r2SCAN shifted to the HSE06 gap predicts that YScN2 (space group R-3m) has a calculated onset above band gap of 0.76 eV, an onset of direct absorption at 10 per μm of 1.85 eV, a direct absorption at 589 nm of 17 per μm and an efficiency of an ideal solar cell 0.5 μm thick by direct absorption of 13.0 %.